Within r2SCAN, C and Y on each other's sites in Y4C7 [P21/c] (charge: 0) (remark: ends as another defect, in which an exchanged atom lies far from the site that it was given) is found to have a close anti-site pair energy of 6.82 eV.
The N_O + O_N antisite pair in Ti₃O₃N₂ [Cmcm] (charge: 0) was studied in r2SCAN, where its close anti-site pair energy equals -0.17 eV.